DFT results

Zr4Al2S (No. 12)
functional: phonons alone in r2SCAN, at 300 K
electronic mean free path ℓ at T = 300 K from r²SCAN, with any spin–orbit coupling correction included: 4.1 nm
phonon contribution to the electrical resistivity at 300 K at the r2SCAN level, with any spin-orbit coupling (SOC) correction included: 42.74 μΩ·cm